DFT-r2SCAN run on tetragonal HfZr2Au (space group P4/mmm, #123) finished: ε2 at 0.5 eV excluding the intraband (Drude) term = 67, ε2 at 0.75 eV excluding the intraband (Drude) term = 50, ε2 at 1 eV excluding the intraband (Drude) term = 34, ε2 at 1.25 eV excluding the intraband (Drude) term = 39, ε2 at 1.5 eV excluding the intraband (Drude) term = 38, ε2 at 2 eV excluding the intraband (Drude) term = 30
DFT-r2SCAN run on monoclinic La5Pt5Au2 (space group C2/m, #12) finished: ε2 at 3 eV excluding the intraband (Drude) term = 13, ε2 at 5 eV excluding the intraband (Drude) term = 8.1
DFT-r2SCAN run on orthorhombic Zr2AuB2 (space group Cmmm, #65) finished: ε2 at 3 eV excluding the intraband (Drude) term = 13, ε2 at 5 eV excluding the intraband (Drude) term = 8.3
DFT-r2SCAN run on orthorhombic Mo3Ni (space group Cmmm, #65) finished: ε2 at 3 eV excluding the intraband (Drude) term = 27, ε2 at 5 eV excluding the intraband (Drude) term = 15
DFT-r2SCAN run on orthorhombic Ba3Ni2Sn7 (space group Cmmm, #65) finished: ε2 at 3 eV excluding the intraband (Drude) term = 12, ε2 at 5 eV excluding the intraband (Drude) term = 5.5
DFT-r2SCAN run on Mg3Pd3AgZn2 (space group P-62m) finished: ε2 at 3 eV excluding the intraband (Drude) term = 8.5, ε2 at 5 eV excluding the intraband (Drude) term = 5.2
DFT-r2SCAN run on hexagonal ErNiIn (space group P-62m, #189) finished: ε2 at 3 eV excluding the intraband (Drude) term = 15, ε2 at 5 eV excluding the intraband (Drude) term = 6.2
DFT-r2SCAN run on CaCuSi (space group P63/mmc) finished: ε2 at 3 eV excluding the intraband (Drude) term = 3.6, ε2 at 5 eV excluding the intraband (Drude) term = 5.9
DFT-r2SCAN run on Zn2Ga3Al (space group P21/m) finished: ε2 at 0.5 eV excluding the intraband (Drude) term = 115, ε2 at 0.75 eV excluding the intraband (Drude) term = 88, ε2 at 1 eV excluding the intraband (Drude) term = 66, ε2 at 1.25 eV excluding the intraband (Drude) term = 57, ε2 at 1.5 eV excluding the intraband (Drude) term = 50, ε2 at 2 eV excluding the intraband (Drude) term = 41
DFT-r2SCAN run on cubic LuBe13 (space group Fm-3c, #226) finished: ε2 at 3 eV excluding the intraband (Drude) term = 14, ε2 at 5 eV excluding the intraband (Drude) term = 12
DFT-r2SCAN run on triclinic Ag3Zn2Al2 (space group P-1, #2) finished: ε2 at 0.5 eV excluding the intraband (Drude) term = 96, ε2 at 0.75 eV excluding the intraband (Drude) term = 69, ε2 at 1 eV excluding the intraband (Drude) term = 45, ε2 at 1.25 eV excluding the intraband (Drude) term = 36, ε2 at 1.5 eV excluding the intraband (Drude) term = 29, ε2 at 2 eV excluding the intraband (Drude) term = 23
DFT-r2SCAN run on tetragonal NbW4Cr (space group P4/mmm, #123) finished: ε2 at 3 eV excluding the intraband (Drude) term = 19, ε2 at 5 eV excluding the intraband (Drude) term = 22
DFT-r2SCAN run on orthorhombic Ti3AsN (space group Cmcm, #63) finished: ε2 at 3 eV excluding the intraband (Drude) term = 12, ε2 at 5 eV excluding the intraband (Drude) term = 12
DFT-r2SCAN run on orthorhombic BaMgAg2Ga (space group Imm2, #44) finished: ε2 at 3 eV excluding the intraband (Drude) term = 8.1, ε2 at 5 eV excluding the intraband (Drude) term = 4.3
DFT-r2SCAN run on monoclinic Mg2Zr (space group C2/m, #12) finished: ε2 at 0.5 eV excluding the intraband (Drude) term = 60, ε2 at 0.75 eV excluding the intraband (Drude) term = 47, ε2 at 1 eV excluding the intraband (Drude) term = 39, ε2 at 1.25 eV excluding the intraband (Drude) term = 37, ε2 at 1.5 eV excluding the intraband (Drude) term = 31, ε2 at 2 eV excluding the intraband (Drude) term = 25
DFT-r2SCAN run on orthorhombic ordered IrSn0.5Si0.5 (space group Pmmn, #59) finished: ε2 at 3 eV excluding the intraband (Drude) term = 11, ε2 at 5 eV excluding the intraband (Drude) term = 11
DFT-r2SCAN run on CaPd5Bi2 (space group Immm) finished: ε2 at 3 eV excluding the intraband (Drude) term = 11, ε2 at 5 eV excluding the intraband (Drude) term = 6.8
DFT-r2SCAN run on tetragonal Ti2WFe (space group P4/mmm, #123) finished: ε2 at 0.5 eV excluding the intraband (Drude) term = 95, ε2 at 0.75 eV excluding the intraband (Drude) term = 63, ε2 at 1 eV excluding the intraband (Drude) term = 48, ε2 at 1.25 eV excluding the intraband (Drude) term = 32, ε2 at 1.5 eV excluding the intraband (Drude) term = 26, ε2 at 2 eV excluding the intraband (Drude) term = 18
DFT-r2SCAN run on monoclinic La4Ag2Au3 (space group C2/m, #12) finished: ε2 at 0.5 eV excluding the intraband (Drude) term = 91, ε2 at 0.75 eV excluding the intraband (Drude) term = 62, ε2 at 1 eV excluding the intraband (Drude) term = 44, ε2 at 1.25 eV excluding the intraband (Drude) term = 33, ε2 at 1.5 eV excluding the intraband (Drude) term = 24, ε2 at 2 eV excluding the intraband (Drude) term = 13
DFT-r2SCAN run on cubic TiIrPtZn (space group F-43m, #216) finished: ε2 at 0.5 eV excluding the intraband (Drude) term = 63, ε2 at 0.75 eV excluding the intraband (Drude) term = 40, ε2 at 1 eV excluding the intraband (Drude) term = 20, ε2 at 1.25 eV excluding the intraband (Drude) term = 15, ε2 at 1.5 eV excluding the intraband (Drude) term = 15, ε2 at 2 eV excluding the intraband (Drude) term = 21
DFT-r2SCAN run on tetragonal Ba4AuIn2 (space group I4/mmm, #139) finished: ε2 at 0.5 eV excluding the intraband (Drude) term = 61, ε2 at 0.75 eV excluding the intraband (Drude) term = 39, ε2 at 1 eV excluding the intraband (Drude) term = 25, ε2 at 1.25 eV excluding the intraband (Drude) term = 18, ε2 at 1.5 eV excluding the intraband (Drude) term = 16, ε2 at 2 eV excluding the intraband (Drude) term = 9.7
DFT-r2SCAN run on tetragonal ScZrPd (space group P4mm, #99) finished: ε2 at 0.5 eV excluding the intraband (Drude) term = 81, ε2 at 0.75 eV excluding the intraband (Drude) term = 51, ε2 at 1 eV excluding the intraband (Drude) term = 38, ε2 at 1.25 eV excluding the intraband (Drude) term = 31, ε2 at 1.5 eV excluding the intraband (Drude) term = 28, ε2 at 2 eV excluding the intraband (Drude) term = 16
DFT-r2SCAN run on orthorhombic CrCoRh2 (space group Pmmm, #47) finished: ε2 at 3 eV excluding the intraband (Drude) term = 20, ε2 at 5 eV excluding the intraband (Drude) term = 6.3
DFT-r2SCAN run on tetragonal Y2Pd4ZnSi3 (space group P-4m2, #115) finished: ε2 at 0.5 eV excluding the intraband (Drude) term = 89, ε2 at 0.75 eV excluding the intraband (Drude) term = 48, ε2 at 1 eV excluding the intraband (Drude) term = 26, ε2 at 1.25 eV excluding the intraband (Drude) term = 19, ε2 at 1.5 eV excluding the intraband (Drude) term = 15, ε2 at 2 eV excluding the intraband (Drude) term = 9.3